tetragonal Fe4TaHf3 in P4/mmm was studied in r²SCAN, where its closest Ta–Fe contact distance equals 2.64 Å and its closest Hf–Fe contact distance equals 2.69 Å.

Within r²SCAN, rhombohedral RhMn2N in R-3m is found to have a closest Mn–N contact distance of 2.04 Å and a closest Mn–Rh contact distance of 2.65 Å.

Within r²SCAN, tetragonal Ir6NpU in P4/mmm is found to have a nearest-neighbour spacing d(Ir–Ir) of 2.81 Å, a closest U–Ir contact distance of 2.81 Å and a closest Np–Ir contact distance of 2.85 Å.

Within r²SCAN, tetragonal Ga2Ta5Ge in I4/mcm is found to have a nearest-neighbour spacing d(Ge–Ge) of 2.56 Å, a nearest-neighbour spacing d(Ta–Ta) of 2.56 Å and a closest Ta–Ga contact distance of 2.70 Å.

tetragonal Sc2La2Ge2O in I4/mmm was studied in r²SCAN, where its closest Sc–O contact distance equals 2.16 Å, its closest La–O contact distance equals 2.85 Å and its closest Sc–Ge contact distance equals 2.93 Å.

Within r²SCAN, cubic ZnIrRhZr in F-43m is found to have a closest Ir–Zn contact distance of 2.72 Å and a closest Zr–Rh contact distance of 2.72 Å.

Within r²SCAN, monoclinic Ga2Zn3Ca2 in C2/m is found to have a nearest-neighbour spacing d(Zn–Zn) of 2.54 Å, a closest Zn–Ga contact distance of 2.62 Å and a closest Ca–Zn contact distance of 3.01 Å.

Within r2SCAN+rVV10, FrPdH in Cmcm is found to have a closest Pd–H contact distance of 1.73 Å and a closest Fr–H contact distance of 3.14 Å.

Within r²SCAN, hexagonal BeRuTa in P-62m is found to have a closest Ru–Be contact distance of 2.29 Å and a closest Ta–Be contact distance of 2.53 Å.

Within r2SCAN+U, KCoO2 in P4/nmm is found to have a closest Co–O contact distance of 1.73 Å and a closest K–O contact distance of 2.70 Å.

Within r2SCAN+rVV10, C12H9BrCl2N2O4 in P-1 is found to have a closest H–N contact distance of 1.02 Å, a closest C–H contact distance of 1.08 Å, a closest C–O contact distance of 1.22 Å, a closest C–N contact distance of 1.36 Å, a nearest-neighbour spacing d(C–C) of 1.38 Å and a closest C–Cl contact distance of 1.69 Å.

monoclinic Bi7Cs3Se12 in Cm was studied in r2SCAN+rVV10, where its closest Bi–Se contact distance equals 2.77 Å and its closest Cs–Se contact distance equals 3.54 Å.